First-principles data

* Ca3PBr2Cl (No. 123): LAK cell volume V 198.6 Å³, number of formula units Z 1, volume per atom 28.37 Å³
* ZrNb3Ru (No. 160): PBEsol cell volume V (hexagonal axes) 256.3 Å³, number of formula units Z 3
* Cu4SO3 (No. 121): HSE06 cell volume V 199.6 Å³, number of formula units Z 2, volume per atom 12.48 Å³
* ScTi8N11 (C2/m): r²SCAN unit-cell volume (40 atoms) 421.2 Å³